Calculated properties

## interface of Al0.9375Ga0.0625As0.875P0.125 with Al0.3125Ga0.6875As0.875P0.125 grown on GaAs(001)
HSE06+SOC results
electron barrier from Al0.9375Ga0.0625As0.875P0.125 into Al0.3125Ga0.6875As0.875P0.125: 0.221 eV
hole barrier from Al0.9375Ga0.0625As0.875P0.125 into Al0.3125Ga0.6875As0.875P0.125: -0.374 eV
calculated band gap Eg of Al0.9375Ga0.0625As0.875P0.125: 1.964 eV
calculated band gap Eg of Al0.3125Ga0.6875As0.875P0.125: 1.811 eV